Simulation summary

r²SCAN gives Mg2PN3 (Cmc21) a 11 component of the elastic stiffness tensor in Voigt notation of 315 GPa, a 12 component of the elastic stiffness tensor in Voigt notation of 111 GPa, a 13 component of the elastic stiffness tensor in Voigt notation of 102 GPa, a 22 component of the elastic stiffness tensor in Voigt notation of 294 GPa, a 23 component of the elastic stiffness tensor in Voigt notation of 117 GPa and a 33 component of the elastic stiffness tensor in Voigt notation of 211 GPa. r²SCAN predicts that MnFe$_{3}$Si$_{4}$ (R3, No. 146) has a 11 component of the elastic stiffness tensor in Voigt notation of 373 GPa, a 12 component of the elastic stiffness tensor in Voigt notation of 146 GPa, a 13 component of the elastic stiffness tensor in Voigt notation of 124 GPa, a 33 component of the elastic stiffness tensor in Voigt notation of 360 GPa, a 44 component of the elastic stiffness tensor in Voigt notation of 114 GPa and a 14 component of the elastic stiffness tensor in Voigt notation of -8.0 GPa. r²SCAN gives SrGa$_{2}$Si$_{2}$O$_{8}$ (C2/c, No. 15) a 46 component of the elastic stiffness tensor in Voigt notation of 5.1 GPa. r2SCAN+U gives Ni(VO)$_{2}$(PO$_{4}$)$_{2}$ (P2$_{1}$/c, No. 14) a 46 component of the elastic stiffness tensor in Voigt notation of 2.8 GPa. r²SCAN predicts that Sc$_{2}$RhCu (Fm$\bar{3}$m, No. 225) has a 11 component of the elastic stiffness tensor in Voigt notation of 170 GPa, a 12 component of the elastic stiffness tensor in Voigt notation of 96.6 GPa and a 44 component of the elastic stiffness tensor in Voigt notation of 47.1 GPa. r²SCAN predicts that Y2Zn3 (Cmcm) has a 44 component of the elastic stiffness tensor in Voigt notation of 51.9 GPa, a 55 component of the elastic stiffness tensor in Voigt notation of 48.5 GPa and a 66 component of the elastic stiffness tensor in Voigt notation of 34.6 GPa. r²SCAN predicts that TaFeRu$_{2}$ (Fm$\bar{3}$m, No. 225) has a 11 component of the elastic stiffness tensor in Voigt notation of 410 GPa, a 12 component of the elastic stiffness tensor in Voigt notation of 176 GPa and a 44 component of the elastic stiffness tensor in Voigt notation of 125 GPa. r²SCAN predicts that Bi$_{24}$V$_{2}$O$_{41}$ (P222, No. 16) has a 11 component of the elastic stiffness tensor in Voigt notation of 108 GPa, a 12 component of the elastic stiffness tensor in Voigt notation of 32.8 GPa, a 13 component of the elastic stiffness tensor in Voigt notation of 26.8 GPa, a 22 component of the elastic stiffness tensor in Voigt notation of 123 GPa, a 23 component of the elastic stiffness tensor in Voigt notation of 26.0 GPa and a 33 component of the elastic stiffness tensor in Voigt notation of 107 GPa. r²SCAN gives aluminium antimonate (AlSbO$_{4}$) (Cmmm, No. 65) a 44 component of the elastic stiffness tensor in Voigt notation of 159 GPa, a 55 component of the elastic stiffness tensor in Voigt notation of 120 GPa and a 66 component of the elastic stiffness tensor in Voigt notation of 68.7 GPa. r2SCAN+rVV10 predicts that CH$_{7}$N$_{7}$O$_{4}$ (P$\bar{1}$, No. 2) has a 44 component of the elastic stiffness tensor in Voigt notation of 10.7 GPa, a 55 component of the elastic stiffness tensor in Voigt notation of 16.3 GPa, a 66 component of the elastic stiffness tensor in Voigt notation of 1.7 GPa, a 14 component of the elastic stiffness tensor in Voigt notation of -10.0 GPa, a 15 component of the elastic stiffness tensor in Voigt notation of 0.9 GPa and a 16 component of the elastic stiffness tensor in Voigt notation of 0.7 GPa. r2SCAN+U+rVV10 gives C12H20CoN2O12 (P-1) a 11 component of the elastic stiffness tensor in Voigt notation of 22.1 GPa, a 12 component of the elastic stiffness tensor in Voigt notation of 18.7 GPa, a 13 component of the elastic stiffness tensor in Voigt notation of 17.6 GPa, a 22 component of the elastic stiffness tensor in Voigt notation of 52.7 GPa, a 23 component of the elastic stiffness tensor in Voigt notation of 31.5 GPa and a 33 component of the elastic stiffness tensor in Voigt notation of 45.3 GPa. r2SCAN+rVV10 gives C$_{3}$H$_{4}$BN$_{2}$Cl$_{3}$ (P$\bar{1}$, No. 2) a 24 component of the elastic stiffness tensor in Voigt notation of 1.2 GPa, a 25 component of the elastic stiffness tensor in Voigt notation of 0.8 GPa, a 26 component of the elastic stiffness tensor in Voigt notation of -4.6 GPa, a 34 component of the elastic stiffness tensor in Voigt notation of -0.9 GPa, a 35 component of the elastic stiffness tensor in Voigt notation of -1.1 GPa and a 36 component of the elastic stiffness tensor in Voigt notation of 1.7 GPa. r²SCAN predicts that PdCu2Ag (P4/mmm) has a 11 component of the elastic stiffness tensor in Voigt notation of 205 GPa, a 12 component of the elastic stiffness tensor in Voigt notation of 108 GPa, a 13 component of the elastic stiffness tensor in Voigt notation of 140 GPa, a 33 component of the elastic stiffness tensor in Voigt notation of 159 GPa, a 44 component of the elastic stiffness tensor in Voigt notation of 79.8 GPa and a 66 component of the elastic stiffness tensor in Voigt notation of 58.9 GPa. r²SCAN gives Ti$_{2}$CrCoRh$_{2}$Al$_{2}$ (P$\bar{4}$m2, No. 115) a 11 component of the elastic stiffness tensor in Voigt notation of 321 GPa, a 12 component of the elastic stiffness tensor in Voigt notation of 70.2 GPa, a 13 component of the elastic stiffness tensor in Voigt notation of 126 GPa, a 33 component of the elastic stiffness tensor in Voigt notation of 264 GPa, a 44 component of the elastic stiffness tensor in Voigt notation of 128 GPa and a 66 component of the elastic stiffness tensor in Voigt notation of 81.6 GPa. r²SCAN gives Zn2MoO4(SeO3) (P21) a 11 component of the elastic stiffness tensor in Voigt notation of 116 GPa, a 12 component of the elastic stiffness tensor in Voigt notation of 35.5 GPa, a 13 component of the elastic stiffness tensor in Voigt notation of 46.2 GPa, a 22 component of the elastic stiffness tensor in Voigt notation of 52.5 GPa, a 23 component of the elastic stiffness tensor in Voigt notation of 31.8 GPa and a 33 component of the elastic stiffness tensor in Voigt notation of 66.3 GPa. r²SCAN predicts that NiSn$_{3}$ (P6$_{3}$/m, No. 176) has a 11 component of the elastic stiffness tensor in Voigt notation of 101 GPa, a 12 component of the elastic stiffness tensor in Voigt notation of 44.4 GPa, a 13 component of the elastic stiffness tensor in Voigt notation of 45.0 GPa, a 33 component of the elastic stiffness tensor in Voigt notation of 116 GPa and a 44 component of the elastic stiffness tensor in Voigt notation of 41.5 GPa. r²SCAN gives LaNiSn2 (Cmcm) a 11 component of the elastic stiffness tensor in Voigt notation of 119 GPa, a 12 component of the elastic stiffness tensor in Voigt notation of 62.5 GPa, a 13 component of the elastic stiffness tensor in Voigt notation of 44.5 GPa, a 22 component of the elastic stiffness tensor in Voigt notation of 129 GPa, a 23 component of the elastic stiffness tensor in Voigt notation of 70.7 GPa and a 33 component of the elastic stiffness tensor in Voigt notation of 145 GPa. r²SCAN predicts that Cu$_{7}$GaAl$_{4}$ (P$\bar{1}$, No. 2) has a 11 component of the elastic stiffness tensor in Voigt notation of 228 GPa, a 12 component of the elastic stiffness tensor in Voigt notation of 86.6 GPa, a 13 component of the elastic stiffness tensor in Voigt notation of 90.3 GPa, a 22 component of the elastic stiffness tensor in Voigt notation of 245 GPa, a 23 component of the elastic stiffness tensor in Voigt notation of 76.7 GPa and a 33 component of the elastic stiffness tensor in Voigt notation of 262 GPa. r²SCAN predicts that BaSnGe$_{3}$O$_{9}$ (P$\bar{6}$c2, No. 188) has a 11 component of the elastic stiffness tensor in Voigt notation of 151 GPa, a 12 component of the elastic stiffness tensor in Voigt notation of 65.9 GPa, a 13 component of the elastic stiffness tensor in Voigt notation of 79.0 GPa, a 33 component of the elastic stiffness tensor in Voigt notation of 186 GPa and a 44 component of the elastic stiffness tensor in Voigt notation of 40.3 GPa. r²SCAN gives Na$_{4}$Cd$_{2}$Si$_{3}$O$_{10}$ (C2/c, No. 15) a 11 component of the elastic stiffness tensor in Voigt notation of 121 GPa, a 12 component of the elastic stiffness tensor in Voigt notation of 60.6 GPa, a 13 component of the elastic stiffness tensor in Voigt notation of 36.5 GPa, a 22 component of the elastic stiffness tensor in Voigt notation of 144 GPa, a 23 component of the elastic stiffness tensor in Voigt notation of 62.6 GPa and a 33 component of the elastic stiffness tensor in Voigt notation of 123 GPa. r²SCAN gives BaAg2SiS4 (I222) a 44 component of the elastic stiffness tensor in Voigt notation of 19.2 GPa, a 55 component of the elastic stiffness tensor in Voigt notation of 19.8 GPa and a 66 component of the elastic stiffness tensor in Voigt notation of 26.7 GPa. r²SCAN gives Ca3Au4Ga7 (C2/m) a 44 component of the elastic stiffness tensor in Voigt notation of 33.7 GPa, a 55 component of the elastic stiffness tensor in Voigt notation of 24.6 GPa, a 66 component of the elastic stiffness tensor in Voigt notation of 27.7 GPa, a 15 component of the elastic stiffness tensor in Voigt notation of 5.8 GPa, a 25 component of the elastic stiffness tensor in Voigt notation of -17.1 GPa and a 35 component of the elastic stiffness tensor in Voigt notation of 1.7 GPa. r²SCAN predicts that W$_{3}$CoB$_{4}$ (Pmm2, No. 25) has a 44 component of the elastic stiffness tensor in Voigt notation of 196 GPa, a 55 component of the elastic stiffness tensor in Voigt notation of 190 GPa and a 66 component of the elastic stiffness tensor in Voigt notation of 240 GPa. r2SCAN+rVV10 predicts that barium zirconium trisulfide (BaZrS$_{3}$) (C2/m, No. 12) has a 46 component of the elastic stiffness tensor in Voigt notation of 0.5 GPa.